monoclinic MgZn<sub>2</sub>Sb<sub>2</sub>As<sub>4</sub> in C2/m by r2SCAN+rVV10 => magnetic moment per formula unit 0.00 μB
tetragonal MnTiN<sub>2</sub> in I4<sub>1</sub>/amd by DFT-r2SCAN => magnetic moment per formula unit 3.69 μB
ScTiFe4 in F-43m by DFT-r2SCAN => magnetic moment per formula unit 6.83 μB
Li2CaI4 in Pmn21 by r2SCAN+rVV10 => magnetic moment per formula unit 0.00 μB
cubic TmPt<sub>2</sub> in Fd-3m by DFT-r2SCAN (remark: 4f moments left out) => total magnetic moment 0.00 μB/formula unit
monoclinic ZrV<sub>2</sub>Te<sub>4</sub> in Cm by DFT-r2SCAN => total magnetic moment per formula unit 0.01 μB
tetragonal Be<sub>2</sub>AlF<sub>7</sub> in I4/mmm by DFT-r2SCAN => total spin moment per formula unit 0.00 μB
MnCo7 in Cmm2 by DFT-r2SCAN (remark: another spin order may be lower) => total spin moment 15.61 μB per formula unit
hexagonal Co(OH)Cl in P6<sub>3</sub>mc by r2SCAN+rVV10 => magnetic moment 0.00 μB/formula unit
MnCo5Al4 in P4/mmm by DFT-r2SCAN (remark: the magnetic order is undecided) => magnetic moment per formula unit 4.79 μB
TiBiSc2O6 in R3 by HSEsol (remark: another spin order may be lower) => net magnetic moment 1.00 μB per formula unit
monoclinic RbB<sub>2</sub>F<sub>7</sub> in Cm by DFT-r2SCAN => magnetic moment per formula unit 0.00 μB
trigonal SrRh<sub>2</sub>O<sub>6</sub> in P-31m by DFT-r2SCAN (remark: other calculations of this phase find no net moment) => magnetic moment 4.00 μB/formula unit
monoclinic La<sub>2</sub>O(CN<sub>2</sub>)<sub>2</sub> in C2/m by DFT-r2SCAN => net magnetic moment per f.u. 0.00 μB
orthorhombic La<sub>2</sub>SiO<sub>4</sub>Se in Pbcm by r2SCAN+rVV10 => total spin moment 0.00 μB per formula unit
trigonal BaSr<sub>2</sub>Mn<sub>6</sub>O<sub>12</sub> in P3 by DFT-r2SCAN (remark: another spin order may be lower) => total spin moment 24.00 μB per formula unit
antiperovskite Co<sub>3</sub>MgC by DFT-r2SCAN (remark: doubtful: the run may have ended in a false, metastable or unconverged electronic or spin state; other calculations of this phase find no net moment) => total magnetic moment per formula unit 2.19 μB
SrCu2F6 in P-31m by DFT-r2SCAN (remark: another spin order may be lower) => net magnetisation 2.00 μB per formula unit
tetragonal Na<sub>4</sub>Li<sub>2</sub>MnO<sub>4</sub> in P4<sub>2</sub>/nmc by DFT-r2SCAN (remark: another spin order may be lower) => magnetic moment 4.99 μB/formula unit
orthorhombic Ta<sub>15</sub>C<sub>13</sub> in Immm by DFT-PBEsol => magnetic moment per formula unit 0.00 μB
Lu4YB2N2 in P-3m1 by DFT-r2SCAN (remark: the magnetic order is undecided) => net magnetic moment 1.32 μB per formula unit
Sr8Sb4OF2 in I4/mmm by r2SCAN+rVV10 => total spin moment per formula unit 0.00 μB
trigonal Fe<sub>2</sub>Co<sub>3</sub>Ga in P-3m1 by DFT-r2SCAN => net moment 10.0 μB/formula unit
rhombohedral BCN in R3m by DFT-PBE => net magnetisation 0.00 μB per formula unit
cubic K<sub>2</sub>RuI<sub>6</sub> in Fm-3m by DFT-r2SCAN (remark: another spin order may be lower) => total magnetic moment 2.00 μB/formula unit
orthorhombic Ta<sub>6</sub>MoCo<sub>5</sub> in Immm by DFT-PBEsol (remark: not the ground state) => total magnetic moment 7.38 μB/formula unit
PdNi2Ga in P4/mmm by r2SCAN+SOC => magnetic moment 0.91 μB per formula unit
hexagonal Zr<sub>2</sub>Mn<sub>3</sub>Ru in P6<sub>3</sub>/mmc by DFT-r2SCAN => net magnetisation 0.00 μB per formula unit
orthorhombic La<sub>2</sub>Pd<sub>3</sub>Ge<sub>5</sub> in Ibam by DFT-r2SCAN => magnetic moment per formula unit 0.00 μB
monoclinic BaFeTeO<sub>6</sub> in C2 by DFT-r2SCAN => net magnetic moment 0.00 μB/formula unit
triclinic AgGeH<sub>2</sub>F<sub>8</sub> in P-1 by r2SCAN+rVV10 => net moment per formula unit 0.00 μB
alabandite (MnS) by DFT-PBE (remark: not the ground state) => net magnetisation 4.46 μB per formula unit